At the r2SCAN+rVV10 level, La$_{2}$PdPtSb$_{2}$ (P3m1, #156) shows a 5d orbital population per Pt atom (occupied states) of 9.1, an occupied Pt 5d band centre relative to E$_{F}$ of -3.66 eV, a 5s orbital population per Sb atom (occupied states) of 1.5, an occupied Sb 5s band centre relative to E$_{F}$ of -10.19 eV, a 5p orbital population per Sb atom (occupied states) of 3.6 and an occupied Sb 5p band centre relative to E$_{F}$ of -3.27 eV. At the r²SCAN level, Zr$_{5}$Sb$_{3}$ (Pnma, #62) shows a 4d orbital population per Zr atom (occupied states) of 3.2, an occupied Zr 4d band centre relative to E$_{F}$ of -2.02 eV, a 5s orbital population per Sb atom (occupied states) of 1.5, an occupied Sb 5s band centre relative to E$_{F}$ of -10.37 eV, a 5p orbital population per Sb atom (occupied states) of 3.6 and an occupied Sb 5p band centre relative to E$_{F}$ of -3.76 eV.